Calculated properties

| compound | symmetry | system | method | HSE06 adsorption energy of H [eV] |
|---|---|---|---|---|
| orthorhombic ZrMoN2 | Pnma | (103) facet, slab: large | the study of adsorption in HSE06 (starting from r²SCAN's structures) | -1.05 |
| rhombohedral Hf4CN3 | R-3m | (01-18) facet | the study of adsorption in HSE06 (starting from r²SCAN's structures) | -0.61 |